Calculated properties

## Mn2MoO6 (space group P-1)
r2SCAN+U results
unit cell volume (Z = 8): 785.5 Å³

## Ta4GeSn3 (space group Cm, no. 8)
PBEsol results
unit cell volume (16 atoms): 302.6 Å³

## KNa2AsO4 (space group I-42m)
PBEsol results
unit cell volume (16 atoms): 239.6 Å³
volume per atom: 14.97 Å³

## cadmium bismuth oxide (CdBi2O6) (space group P-31m, no. 162)
PBEsol results
unit cell volume (9 atoms): 127.3 Å³
volume per atom: 14.15 Å³

## GeBi2In2Se7 (space group P-3m1, no. 164)
rev-vdW-DF2 results
unit cell volume: 318.2 Å³
number of formula units Z: 1

## NaCa2AgSb2 (space group Pmc21)
HSE06 results
unit cell volume (Z = 2): 322.1 Å³

## Ti2NbCu intermetallic (space group P4/mmm, no. 123)
r2SCAN+rVV10 results
unit cell volume (Z = 1): 62.64 Å³

## Cd8S3O2SeTe2 (space group Pmm2)
PBEsol results
unit cell volume: 396.6 Å³
number of formula units Z: 1

## PdAu2In (space group I-4m2)
HSE06 results
unit cell volume (8 atoms): 140.1 Å³
volume per atom: 17.51 Å³

## WTeO6 (space group P4mm, no. 99)
LDA+U results
unit cell volume (Z = 1): 107.5 Å³

## Ba6Lu2Al4O15 (space group P2/c)
r²SCAN results
unit cell volume: 835.4 Å³
number of formula units Z: 2

## CsSn2(AsO4)3 (space group R-3c)
HSE06 results
unit cell volume (hexagonal axes): 1675 Å³
number of formula units Z: 6

## Sr4PoS3 (space group Pm-3m, no. 221)
PBEsol results
unit cell volume: 239.1 Å³
number of formula units Z: 1

## GeSiO4 (space group C2, no. 5)
PBEsol+D3 results
unit cell volume: 344.7 Å³
number of formula units Z: 4

## iron silicide (FeSi3) (space group Cmmm, no. 65)
r²SCAN results
unit cell volume: 425.3 Å³
number of formula units Z: 8
volume per atom: 13.29 Å³

## SrGaSnH (space group P3m1)
PBEsol results
unit cell volume (4 atoms): 85.58 Å³